CaGe2RhY (space group C2/m) by r2SCAN -> E_hull 7 meV per atom, E_coh 4.81 eV atom⁻¹, density of states at the Fermi level 0.41 per eV per atom, Sommerfeld constant without mass enhancement 4.85 mJ/(mol K²), ρ 5.95 g cm⁻³